Calculated properties

Calculations on N3TaV2 (P63mc, no. 186) with HSE06 yield a density of states within about 0.4 eV of the Fermi level of 0.318 states/eV per atom.
Calculations on Mg4NiRh3 (R-3m, no. 166) with OFR2 yield a density of states within about 0.4 eV of the Fermi level of 0.596 states/eV per atom.
With PBEsol, we obtain for N4NbW2Zr (P-6m2, no. 187) a density of states within about 0.4 eV of the Fermi level of 0.279 states/eV per atom.
Calculations on a Pt-on-Au substitution in Au2CuPd5 (I4/mmm, no. 139) (12.5% Pt) with PBEsol yield a density of states within about 0.4 eV of the Fermi level of 1.139 states/eV per atom.
With HISS, we obtain for L21 AlCu2Ti a density of states within about 0.4 eV of the Fermi level of 0.300 states/eV per atom.
Calculations on Ge4La3Rh4 (Immm, no. 71) (-3% biaxial strain in the (001) plane) with r2SCAN yield a density of states within about 0.4 eV of the Fermi level of 0.483 states/eV per atom, an energy relative to the unstrained cell of 21.15 meV/atom and a mean in-plane stress, positive in tension of -5.633 GPa.
With HSE06, we obtain for a neutral Ti vacancy (site 2 of 2) in Ti3CrN4 (R-3m) (32-atom cell) a density of states within about 0.4 eV of the Fermi level of 0.210 states/eV per atom, a spin polarisation near the Fermi level of -21.04 %, a net spin moment of the cell of 9.666 μB and a largest spin moment on one atom of 2.443 μB.
With r2SCAN, we obtain for C3Zr4 (Cmmm, no. 65) a density of states within about 0.4 eV of the Fermi level of 0.394 states/eV per atom.
Calculations on WZrC2 (P-6) with MS-PBEl yield a density of states within about 0.4 eV of the Fermi level of 0.495 states/eV per atom.
With r²SCAN+rVV10, we obtain for CoMoTi3V3 (Fmm2, no. 42) a density of states within about 0.4 eV of the Fermi level of 1.127 states/eV per atom and an energy relative to the R-3 order of 8.008 meV/atom.
With HSE06, we obtain for Ba2GaSi5In2 (Amm2) a density of states within about 0.4 eV of the Fermi level of 0.266 states/eV per atom.
Calculations on a vanadium-on-Ti substitution in In5Ti2 (P4/mbm, no. 127) (1 in 8) with PBEsol yield a density of states within about 0.4 eV of the Fermi level of 0.654 states/eV per atom.
With rVV10, we obtain for Re9CN2 (P-62m) a density of states within about 0.4 eV of the Fermi level of 0.441 states/eV per atom.
Calculations on Zr3Co3Zn2Hg (Amm2) with LDA yield a density of states within about 0.4 eV of the Fermi level of 0.823 states/eV per atom and a largest spin moment on one atom of 0.002 μB.
Calculations on ordered Mo0.5W0.5B2 (R-3m, no. 166) (R-3m order with 14% unlike pairs) with r2SCAN yield a density of states within about 0.4 eV of the Fermi level of 0.275 states/eV per atom.
Calculations on As2B7P6Sb (P3m1, no. 156) with vdW-DF2 yield a density of states within about 0.4 eV of the Fermi level of 0.061 states/eV per atom.